According to r²SCAN+rVV10, rubidium cerium oxide (Rb<sub>5</sub>CeO<sub>4</sub>) (Cmmm) has a permittivity at 633 nm (ε1) of 2.1 and a permittivity at 633 nm (ε2) of 0.26.

At the HSE06 hybrid DFT level, Li2SiSO6 (R3) shows a calculated smallest direct gap of 7.456 eV, a hole mass (harmonic mean over directions) of 3.199 m_e, a shear modulus (Hill average) of 69.65 GPa, a Young's modulus (Hill average) of 174.9 GPa, an elastic constant C11 of 429.4 GPa and an elastic constant C12 of 128.2 GPa.

Experimentally, GeS2 (amorphous) has a bulk modulus of 13.5 GPa. According to r²SCAN+rVV10, germanium disulphide (GeS<sub>2</sub>) (Fd-3m) has a bulk modulus of 63 GPa.

Experiment gives unstrained Mn3Ge (D0_22, I4/mmm) a saturation moment per atom of 0.23 μB (298 K, composition Mn3.4Ge). At the DFT (PBEsol) level, manganese germanide (Mn<sub>3</sub>Ge) (Pm-3m) (under +3% shear between [001] and [110]) shows a net moment of 1.25 μB/atom.